Computed values

In experiments on RbCl (Fm-3m), the standard entropy is 95.9 J/(mol K) (298 K).
Task: estimate the r2SCAN meta-GGA result for rubidium chloride (RbCl) (space group R3m, rhombohedral).
Answer: entropy S at T = 298.15 K 94.10 J/(mol K)

Q: What does PBEsol+DMFT give for Al4Ru5Co3Ta4 (space group P-43m, cubic)?
A: The Sommerfeld coefficient is 52.02 mJ/(mol K²).

Q: What does PBEsol+DMFT give for nickel(II) telluride (NiTe) (space group R-3m, rhombohedral)?
A: The Sommerfeld coefficient is 4.028 mJ/(mol K²).

Task: estimate the PBEsol+DMFT result for Rh4La2Si4ON (space group P4/mmm, tetragonal).
Answer: Sommerfeld coefficient 9.04 mJ/(mol K²)

As measured, AlSb (F-43m) has a heat capacity of 10.92 cal/(mol K) (273.15 K).
Task: estimate the r2SCAN+rVV10, quasi-harmonic to first order, at constant pressure, with the electrons' part, if any result for aluminum antimonide (AlSb).
Answer: Cp(300 K) from r2SCAN 45.4 J/(mol K)

Q: What does r2SCAN meta-GGA give for perovskite-type Rh3NdB?
A: The CV at 50 K is 35.0 J/(mol K), the CV at 100 K is 74.0 J/(mol K), the CV at 200 K is 100.0 J/(mol K), the CV at 298 K is 111.0 J/(mol K), the CV at 600 K is 120.5 J/(mol K) and the CV at 1000 K is 123.0 J/(mol K).

Q: What does r2SCAN meta-GGA give for KGe3TaO9 (space group P-6c2)?
A: The CV at 50 K is 59 J/(mol K), the CV at 100 K is 125 J/(mol K), the CV at 200 K is 207 J/(mol K), the CV at 298 K is 256 J/(mol K), the CV at 600 K is 316 J/(mol K) and the CV at 1000 K is 336 J/(mol K).

Q: What does r2SCAN+rVV10 give for BiAc4Te3 (space group I4/mmm, tetragonal)?
A: The convex hull distance ΔE_hull is 0.0 meV atom⁻¹, the cohesive energy Ec is 4.84 eV/atom, the DOS at EF is 0.50 per eV per atom, the γ_bare is 9.36 mJ/(mol K²), the D_calc is 8.21 g cm⁻³ and the SOC-corrected formation energy is -1.649 eV/atom.

Task: estimate the r2SCAN+U result for Zn2Cr3O8 (space group P63mc).
Answer: vibrational contribution to the entropy at 50 K 9 J/(mol K), vibrational contribution to the entropy at 100 K 43 J/(mol K), vibrational contribution to the entropy at 200 K 131 J/(mol K), vibrational contribution to the entropy at 298 K 216 J/(mol K), vibrational contribution to the entropy at 600 K 407 J/(mol K) and vibrational contribution to the entropy at 1000 K 564 J/(mol K)

Task: estimate the PBEsol+DMFT result for Cu2NiCo2 (space group C2/m, monoclinic) (+1% uniaxial strain along [010]).
Answer: Sommerfeld coefficient 87.75 mJ/(mol K²)

Q: What does PBEsol+DMFT give for Rh3Cr2 (space group I4/mmm, tetragonal) (+4.5% shear strain between [110] and [001])?
A: The Sommerfeld coefficient is 16.155 mJ/(mol K²).

Task: estimate the PBEsol+DMFT result for Cr2AlB2 (space group Cmmm).
Answer: Sommerfeld coefficient 6.695 mJ/(mol K²)

Q: What does PBEsol+DMFT give for TiOsFeAl (space group F-43m) (+1.2% biaxial strain in the (001) plane)?
A: The Sommerfeld coefficient is 14.544 mJ/(mol K²).

Task: estimate the r2SCAN meta-GGA result for InRhLi2 (space group F-43m, cubic).
Answer: vibrational contribution to the entropy at 50 K 13.2 J/(mol K), vibrational contribution to the entropy at 100 K 38.0 J/(mol K), vibrational contribution to the entropy at 200 K 82.8 J/(mol K), vibrational contribution to the entropy at 298 K 116.4 J/(mol K), vibrational contribution to the entropy at 600 K 182.0 J/(mol K) and vibrational contribution to the entropy at 1000 K 232.0 J/(mol K)

Q: What does PET-OMAD-S (machine-learned potential) give for Sr2BiI (space group R-3m)?
A: The entropy S at T = 298.15 K is 211.08 J/(mol K).

Q: What does r2SCAN meta-GGA give for ordered CdGeAs0.5P1.5 (space group C2, monoclinic)?
A: The CV at 50 K is 28.0 J/(mol K), the CV at 100 K is 54.0 J/(mol K), the CV at 200 K is 80.8 J/(mol K), the CV at 298 K is 90.4 J/(mol K), the CV at 600 K is 97.2 J/(mol K) and the CV at 1000 K is 98.8 J/(mol K).